DFT results

* HfCo4Cu (#216): r2SCAN meta-GGA local magnetic moment on Hf -0.34 μB, local magnetic moment on Co 1.72 μB, local magnetic moment on Cu -0.04 μB
* Mn2NbGa (#123): r2SCAN meta-GGA local magnetic moment on Mn 3.14 μB, local magnetic moment on Nb -1.05 μB, local magnetic moment on Ga -0.10 μB
* Eu2(CN2)Br2 (#12): r2SCAN meta-GGA local magnetic moment on Eu 6.79 μB
* Am(BF4)2 (#12): r2SCAN meta-GGA local magnetic moment on Am 6.46 μB
* Rb2Pt3PuO12 (#166): r2SCAN meta-GGA local magnetic moment on Pt 0.27 μB, local magnetic moment on Pu 1.21 μB
* K3Np(PO4)2 (P21/m): r2SCAN+U local magnetic moment on Np 3.48 μB
* Rb2PuHCl6 (#2): r2SCAN+U local magnetic moment on Pu 4.71 μB
* Fe2NiPt (I-4m2): r2SCAN meta-GGA local magnetic moment on Ni 0.85 μB, local magnetic moment on Pt 0.45 μB
* TlPuTe2 (#166): r2SCAN+rVV10 local magnetic moment on Pu 4.97 μB, local magnetic moment on Te -0.08 μB
* Y6AgGe2 (#189): r2SCAN meta-GGA local magnetic moment on Ge -0.06 μB
* KSrPuBr6 (#163): r2SCAN+U local magnetic moment on Pu 4.81 μB
* Cs2LiCeF6 (#225): r2SCAN+U local magnetic moment on Ce 0.94 μB
* TlCu2ZrF8 (#12): r2SCAN meta-GGA local magnetic moment on Cu 0.42 μB
* Ti6TaIn (#166): r2SCAN meta-GGA local magnetic moment on Ta -0.50 μB, local magnetic moment on In -0.08 μB
* MnCoIrSi (#216): r2SCAN meta-GGA local magnetic moment on Mn 3.42 μB, local magnetic moment on Co 1.47 μB, local magnetic moment on Ir 0.24 μB
* TaMn2FeC (P4/mmm): r2SCAN meta-GGA local magnetic moment on Ta -0.17 μB, local magnetic moment on Mn 1.09 μB, local magnetic moment on Fe -1.73 μB, local magnetic moment on C -0.05 μB
* GdIr3B2 (#191): r2SCAN meta-GGA local magnetic moment on Gd 7.19 μB
* Tl4CrPu3S8 (#166): r2SCAN+rVV10 local magnetic moment on Cr 3.04 μB, local magnetic moment on Pu 4.67 μB
* Bi6MnTe10 (R-3m): r2SCAN+rVV10 local magnetic moment on Mn 4.49 μB
* ZnRhTeO6 (P-31c): r2SCAN meta-GGA local magnetic moment on Rh 0.45 μB, local magnetic moment on O 0.07 μB
* AgRhAsO6 (#163): r2SCAN meta-GGA local magnetic moment on Ag 0.33 μB
* CaCu3Mn2Ru2O12 (#12): r2SCAN+U local magnetic moment on Mn 3.24 μB, local magnetic moment on Ru -1.25 μB
* KPb2OsO6 (#14): r2SCAN meta-GGA local magnetic moment on Os 0.47 μB
* MnPt12In3 (#123): r2SCAN meta-GGA local magnetic moment on Mn 4.07 μB